Calculated properties

With DFT-r2SCAN, we obtain for TlAs(201) surface (No. 12) a work function of 3.76 eV. With HSE06+BSE, we obtain for ilmenite-type TiZnO₃ a ground-state direct-exciton binding energy of 0.539 eV, a lowest bright exciton energy of 4.283 eV and an index of refraction at 589 nm (excitons included) of 2.326. With r2SCAN+U, we obtain for Rh2O3(II)-type Fe2O3 (Pbcn) a maximum phonon frequency of 671 cm⁻¹, a phonon band centre of 359 cm⁻¹, a θD (from mean phonon frequency) of 689 K, a maximum phonon gap width Δω_max of 0 cm⁻¹, a zero-point energy of 66.8 meV atom⁻¹ and a specific heat at constant volume at 298 K of 0.601 J/g·K. In the lab, Fe2O3 (R-3c) shows a Debye temperature of 660 K (calorimetric, near 0 K, from T^3 law). Calculations on Ga₂Co₇Y₃ (No. 166) with DFT-r2SCAN yield an average Bader charge of Y of 1.55 e, an average Bader charge of Co of -0.60 e and an average Bader charge of Ga of -0.23 e. With DFT-r2SCAN, we obtain for Sr3Zr2O7 (I4/mmm) a density of states effective mass for electrons of 1.1 m_e, a NC (300 K) of 2.9e+19 per cm³, an E_CB2 − E_CB1 of 0.15 eV, a hole effective mass of 1.9 m_e, a hole DOS mass mdh of 3.0 m_e and a hole effective density of states (Nv) at room temperature of 1.3e+20 per cm³. With DFT-r2SCAN, we obtain for Nb₂MgO₄ (No. 58) an average surface energy of the equilibrium crystal shape of 1.77 J/m^2, an area fraction of the dominant facet family in the Wulff shape of 31 %, a flatness of the equilibrium crystal shape of 1.14, a crystal elongation from the Wulff construction of 1.01, a sphericity of the Wulff shape of 0.93 and a formation energy of a 5 nm nanoparticle of -2.592 eV atom⁻¹. Calculations on AuPd₃La₂As₄ (No. 115) with DFT-r2SCAN yield a real dielectric function ε1(633 nm) of 3.6 and an imaginary dielectric function ε2(633 nm) of 15. With DFT-r2SCAN, we obtain for Ga₃La₅ (No. 140) a calculated E_gap of 0.00 eV. Calculations on AlCoEr (No. 38) with r2SCAN+DMFT at 600 K with a fixed double counting, paramagnetic (remark: 4f levels left out; 4f moments left out) yield an Eg (DMFT, paramagnetic) of 0.0 eV, a DMFT mass enhancement 1/Z of 1.40, a highest DMFT-calculated instantaneous local moment along the quantization axis of 1.48 μB and a largest dynamically screened local magnetic moment along a single axis in the paramagnetic phase (DMFT) of 0.41 μB. Calculations on CuC₂O₂N₂H₁₀Cl₂ (No. 2) with DFT-HSE06 yield a high-frequency dielectric constant ε∞ of 2.86, an index of refraction of 1.69, a Δn of 0.114, an optical reflectivity at photon energies below Eg of 0.066 and an electronic polarizability αe of 15.9 Å³ per formula unit. With DFT-r2SCAN, we obtain for Al₄Cu₉La (No. 140) an ε2^inter(0.5 eV) of 108, an ε2^inter(0.75 eV) of 67, an ε2^inter(1 eV) of 43, an ε2^inter(1.25 eV) of 24, an ε2^inter(1.5 eV) of 20 and an ε2^inter(2 eV) of 16. With r2SCAN+rVV10, we obtain for CH5B9Br5Cs (P4/nmm) (remark: without LO-TO splitting) an ω_max(Γ) of 3254 cm⁻¹. Calculations on Ir₂WV (No. 74) with DFT (LDA) yield a calculated E_gap of 0.00 eV. With DFT-r2SCAN, we obtain for La2Zn3Ga4Al (P-4m2) (remark: metallic, and in good metals electrons carry most of the heat) a B/G of 1.73, a P-wave velocity VP of 4.63 km s⁻¹, a sound velocity vT (shear mode) of 2.64 km s⁻¹, a Debye sound velocity vD of 2.94 km s⁻¹, a Debye temp. of 324 K and a minimum lattice thermal conductivity of 0.76 W/(m·K). With diffusion Monte Carlo on cohesion (with LDA's fixed nodes, against r2SCAN), we obtain for CaCN₂ (No. 166) a DMC correction to E_coh of -0.07 eV atom⁻¹. With DFT-r2SCAN, we obtain for AlFe₄Zr(211) surface (No. 216) an E_surf of 2.22 J/m^2.